Within r²SCAN, Pd$_6$CuAg$_2$ [C2/m, no. 12] is found to have an enthalpy of formation of 0.0 eV per atom.
Within r²SCAN+rVV10, GaSnSb [P6$_3$mc, no. 186] is found to have a net spin moment of 0.0 μB/atom.